First-principles data

PBEsol+DMFT gives V2W (I4/mmm) a Sommerfeld constant of 10.674 mJ/(mol K²). PBEsol+DMFT gives La3Ru2Al3 (No. 12) a Sommerfeld constant of 12.720 mJ/(mol K²). PBEsol+DMFT predicts that a (11-20)-oriented surface of LiRuO3 (No. 161) (5.0 Å film) has a Sommerfeld constant of 12.105 mJ/(mol K²). PBEsol+DMFT predicts that CoPt6In (No. 123) (+0.5% biaxial strain in the (001) plane) (remark: not the ground state) has a Sommerfeld constant of 64.432 mJ/(mol K²).